PtPdEu [Imma] by r²SCAN → 5d-projected local density of states at the Fermi level per eV per europium atom 0.29, 4f-projected local density of states at the Fermi level per eV per europium atom 0.95, 4d-projected local density of states at the Fermi level per eV per palladium atom 0.45, 5d-projected local density of states at the Fermi level per eV per platinum atom 0.51
SnZn₂Rh₄Si [P4/mmm] by HSE → theoretical VBM–CBM gap 0.00 eV
Fe₅Mn₃ [Cmmm] by r²SCAN → volume-specific absorption cross-section σ_abs/V of a small sphere in H₂O (400–700 nm) 14 μm²/μm³, volume-specific absorption cross-section σ_abs/V of a small sphere in H₂O (700–1350 nm) 4.3 μm²/μm³
L12 MgAg3 [Pm-3m] by G0W0 from r2SCAN → G0W0 quasiparticle lifetime of electrons 2 eV above the Fermi level 10.8 fs, hot-electron inelastic mean free path at 2 eV calculated with G0W0 14.2 nm, hot-electron inelastic mean free path at 5 eV calculated with G0W0 4.1 nm, quasihole lifetime at 2 eV from one-shot GW 9.1 fs, inelastic scattering length of holes at 2 eV in the G0W0 approximation 9.7 nm
cesium hexafluorohafnate [P3̄m1] by r2SCAN+rVV10 (remark: the highest polar mode's) → transverse optical phonon frequency at the Γ point 475 cm-1
Rh₂MnMgC [P4/mmm] by r²SCAN → color coordinate L* 77, CIE 1976 a* coordinate 1, b* value 0.00, CIELAB chroma C* 1
TaV2O6 [P1] by r2SCAN+U and HSE06 (remark: signs depend on the cell's orientation) → piezoelectric modulus e21 0.20 C/m², piezoelectric modulus e22 -0.50 C/m², piezoelectric modulus e23 -0.81 C/m², piezoelectric modulus e24 -0.14 C/m², piezoelectric modulus e25 0.02 C/m², piezoelectric modulus e26 -0.32 C/m²
ZrNiGe [P63mc], (10-10) surface, 14.1 Å film by HSE → DOS within ~0.2 eV of E_F 0.215 states/eV per atom
Pt₂CoMg [P4/mmm] by r²SCAN → mean atomic volume 14.4 Å³ per atom
ZnCu₂GeTe₄ [I4̄] by HSE06 with spin–orbit coupling → Seebeck coefficient at zero doping and T = 300 K -110 uV/K, Seebeck coefficient at zero doping and T = 600 K -56 uV/K, Seebeck coefficient at zero doping and T = 900 K -26 uV/K
Mo3Re2C [P4132] by r²SCAN → unscreened free-carrier plasma energy ħω_p 2.28 eV, plasmonic quality factor −ε_1/ε_2 at 633 nm 0.03, solar absorptance at zero transmittance 35 %, T_vis of a 10 nm film 14 %, average interband ε₂ between 800 and 2500 nm 71
Pb₂ZnPdLa [I4̄m2] by GGA-PBEsol → wavenumber of the lowest-lying optical phonon at the Brillouin zone centre (negative if imaginary) -55.68 cm-1